DFT results

| Compound | Symmetry | Functional | Energy of formation [eV/atom] |
|---|---|---|---|
| KMnVS3 | Cmcm, orthorhombic | r2SCAN | -1.25 |
| RbAgPtF6 | P312, trigonal | rev-vdW-DF2 | -1.72 |
| Zn2La2CuAgP4 | Cm, monoclinic | MACE-MPA-0 (machine-learned potential) | -0.77 |
| MgScNi4 | F-43m | MACE-MPA-0 (machine-learned potential) | -0.42 |
| CoNi2Be3 | Cmmm, orthorhombic | r2SCAN | -0.41 |
| SnCoGe | F-43m, cubic | HSE06 | 0.12 |
| Sc6Se5S | C2/m, monoclinic | r2SCAN | -1.88 |
| MgZrAuZn | F-43m, cubic | LDA | -0.46 |